Calculations on Li_Zn in CsHoZnTe3 (Cmcm) (under the most favorable growth conditions for the defect) with r2SCAN+rVV10 with HSE06 band edges yield a formation energy with Fermi level at valence band top (charge +1) of 1.14 eV, a formation energy with Fermi level at valence band top (charge 0) of 0.56 eV and a formation energy with Fermi level at valence band top (charge -1) of 0.60 eV. With r2SCAN with HSE06 band edges, we obtain for Al_i in Rb2NaAl6F21 (C2) (under the most favorable growth conditions for the defect) (remark: By its imaginary polar vibration the perfect crystal would distort at 0 K, and these numbers are for the undistorted form) a formation energy with Fermi level at valence band top (charge +1) of -3.48 eV and a formation energy with Fermi level at valence band top (charge -1) of 13.50 eV. Calculations on O vacancy in SnTe3O8 (Ia-3) (site 16c at 0.17 0.17 0.17, in the growth that favours it most) with r2SCAN with HSE06 band edges (remark: further charges may be stable) yield a formation energy with Fermi level at valence band top (charge +2) of -3.85 eV, a formation energy with Fermi level at valence band top (charge +1) of -0.77 eV and a formation energy with Fermi level at valence band top (charge 0) of 1.61 eV. With r2SCAN+rVV10 with HSE06 band edges, we obtain for S_N in C10H8N6Se2Zn (Cmce) (at (0, 0.1, 0.86), Wyckoff 8f, μi from equilibrium with the crystal's decomposition phases) a formation energy with Fermi level at valence band top (charge 0) of 1.80 eV and a formation energy with Fermi level at valence band top (charge -1) of 4.12 eV. With r2SCAN with HSE06 band edges, we obtain for Rb_i in RTP (rubidium titanyl phosphate) (under the most favorable growth conditions for the defect) (remark: further charges may be stable) a formation energy with Fermi level at valence band top (charge +1) of -2.78 eV and a formation energy with Fermi level at valence band top (charge 0) of 0.97 eV. Calculations on V_Zn in MgZn3S4 (I-42m) (Wyckoff position 4d (0, 0.5, 0.25), growth conditions most favorable for the defect) with r2SCAN with HSE06 band edges yield a formation energy with Fermi level at valence band top (charge -2) of 5.11 eV. With r2SCAN+rVV10 with HSE06 band edges, we obtain for V_P in AgScP2S6 (P-31c) (under the most favorable growth conditions for the defect) a formation energy with Fermi level at valence band top (charge +1) of 0.64 eV, a formation energy with Fermi level at valence band top (charge 0) of 2.12 eV and a formation energy with Fermi level at valence band top (charge -1) of 3.61 eV. With r2SCAN with HSE06 band edges, we obtain for Sb_Sn in Be2SnGeAs4 (I-4) (under the most favorable growth conditions for the defect) a formation energy with Fermi level at valence band top (charge +1) of 0.13 eV and a formation energy with Fermi level at valence band top (charge 0) of 1.10 eV. Calculations on Sr_Ag in cubic AgIn5S8 (under the most favorable growth conditions for the defect) with r2SCAN with HSE06 band edges yield a formation energy with Fermi level at valence band top (charge +1) of 0.00 eV and a formation energy with Fermi level at valence band top (charge 0) of 0.94 eV. With r2SCAN with HSE06 band edges, we obtain for N_Sb in Ti2Pd2AlSb (I-42d) (under the most favorable growth conditions for the defect) (remark: further charges may be stable) a formation energy with Fermi level at valence band top (charge +2) of 5.87 eV, a formation energy with Fermi level at valence band top (charge 0) of 5.87 eV, a formation energy with Fermi level at valence band top (charge -1) of 6.49 eV, a formation energy with Fermi level at valence band top (charge -3) of 8.23 eV and a formation energy with Fermi level at valence band top (charge -4) of 9.28 eV. With r2SCAN with HSE06 band edges, we obtain for Ta vacancy in Sr2YTaO6 (P21/c) (in the growth that favours it most) a formation energy with Fermi level at valence band top (charge +2) of 4.11 eV, a formation energy with Fermi level at valence band top (charge 0) of 7.73 eV, a formation energy with Fermi level at valence band top (charge -1) of 9.40 eV, a formation energy with Fermi level at valence band top (charge -2) of 12.00 eV, a formation energy with Fermi level at valence band top (charge -3) of 14.02 eV and a formation energy with Fermi level at valence band top (charge -4) of 16.32 eV. With r2SCAN with HSE06 band edges, we obtain for interstitial O in Ga(IO3)3 (P63) (in equilibrium with the phases into which the crystal would decompose) a formation energy with Fermi level at valence band top (charge 0) of 1.68 eV and a formation energy with Fermi level at valence band top (charge -2) of 6.84 eV. Calculations on Nd_Cd in Cu2CdGeSeS3 (Cm) (under the most favorable growth conditions for the defect) with r2SCAN with HSE06 band edges yield a formation energy with Fermi level at valence band top (charge +1) of 0.81 eV, a formation energy with Fermi level at valence band top (charge 0) of 2.20 eV and a formation energy with Fermi level at valence band top (charge -1) of 3.81 eV. With r2SCAN with HSE06 band edges, we obtain for Al on Cu's site in AgCuAl2Se4 (I-42m) (in the growth that favours it most) (remark: further charges may be stable) a formation energy with Fermi level at valence band top (charge +2) of -0.43 eV and a formation energy with Fermi level at valence band top (charge 0) of 2.39 eV. With r2SCAN with HSE06 band edges, we obtain for As on Se's site in Cu3PSe4 (Pmn21) (site 4b at 0.24 0.66 0.62, in the growth that favours it most) a formation energy with Fermi level at valence band top (charge 0) of 1.26 eV and a formation energy with Fermi level at valence band top (charge -1) of 1.29 eV. Calculations on F_Se in K4GeSe4 (P-43n) (Wyckoff position 24i (0.1, 0.35, 0.61), at the chemical potential limit that most favours the defect) with r2SCAN+rVV10 with HSE06 band edges (remark: further charges may be stable) yield a formation energy with Fermi level at valence band top (charge +1) of -0.32 eV, a formation energy with Fermi level at valence band top (charge 0) of 1.64 eV and a formation energy with Fermi level at valence band top (charge -1) of 3.44 eV. With r2SCAN with HSE06 band edges, we obtain for V_Ge in BeCdGe2P4 (I-4) (Wyckoff position 2b at (0, 0, 0.5), most favourable chemical potential limit for the defect) (remark: further charges may be stable) a formation energy with Fermi level at valence band top (charge +2) of 1.38 eV, a formation energy with Fermi level at valence band top (charge 0) of 1.50 eV, a formation energy with Fermi level at valence band top (charge -2) of 4.92 eV, a formation energy with Fermi level at valence band top (charge -3) of 6.95 eV and a formation energy with Fermi level at valence band top (charge -4) of 8.67 eV. Calculations on Cl_O in tin(II) monofluorophosphate (P21/c) (4e position (0.24, 0.58, 0.98), grown under conditions most conducive to this defect) with r2SCAN+rVV10 with HSE06 band edges yield a formation energy with Fermi level at valence band top (charge +1) of -0.49 eV, a formation energy with Fermi level at valence band top (charge 0) of 2.67 eV and a formation energy with Fermi level at valence band top (charge -1) of 4.79 eV. With r2SCAN+rVV10 with HSE06 band edges, we obtain for La_Ba in Ba2CaTe3 (P-3m1) (under the most favorable growth conditions for the defect) a formation energy with Fermi level at valence band top (charge +1) of -1.84 eV, a formation energy with Fermi level at valence band top (charge -2) of 5.29 eV and a formation energy with Fermi level at valence band top (charge -3) of 7.77 eV. With r2SCAN+rVV10 with HSE06 band edges, we obtain for V_Ge in GST124 (R3m) (under the most favorable growth conditions for the defect) (remark: further charges may be stable) a formation energy with Fermi level at valence band top (charge 0) of 0.47 eV, a formation energy with Fermi level at valence band top (charge -1) of 0.47 eV and a formation energy with Fermi level at valence band top (charge -2) of 0.47 eV. With r2SCAN+rVV10 with HSE06 band edges, we obtain for interstitial S in MgHg2S3 (Cmc21) (in the growth that favours it most) (remark: further charges may be stable) a formation energy with Fermi level at valence band top (charge -2) of 5.36 eV. With r2SCAN with HSE06 band edges, we obtain for V_Zn in Bi6ZnO7(PO4)2 (C2) (under the most favorable growth conditions for the defect) a formation energy with Fermi level at valence band top (charge +2) of -0.39 eV, a formation energy with Fermi level at valence band top (charge +1) of 0.99 eV, a formation energy with Fermi level at valence band top (charge -1) of 4.23 eV and a formation energy with Fermi level at valence band top (charge -2) of 5.17 eV. Calculations on Si vacancy in Na5Pr4Si4O16F (I-4) (in the growth that favours it most) with r2SCAN with HSE06 band edges yield a formation energy with Fermi level at valence band top (charge +4) of 0.17 eV, a formation energy with Fermi level at valence band top (charge +3) of -0.26 eV, a formation energy with Fermi level at valence band top (charge +2) of 0.55 eV, a formation energy with Fermi level at valence band top (charge +1) of 2.13 eV, a formation energy with Fermi level at valence band top (charge 0) of 4.17 eV and a formation energy with Fermi level at valence band top (charge -1) of 6.77 eV. Calculations on K_Na in K6Na3GaSb4 (P63/mmc) (under the most favorable growth conditions for the defect) with r2SCAN+rVV10 with HSE06 band edges yield a formation energy with Fermi level at valence band top (charge +1) of -0.05 eV, a formation energy with Fermi level at valence band top (charge 0) of 0.03 eV and a formation energy with Fermi level at valence band top (charge -1) of 1.62 eV.